First-principles data

Task: estimate the r2SCAN+D3(BJ) result for monoclinic C<sub>18</sub>H<sub>8</sub>N<sub>4</sub>O<sub>2</sub> (space group No. 12).
Answer: min. H–1NN distance 1.082 angstrom and longest center-to-vertex distance in the H coordination polyhedron 1.085 angstrom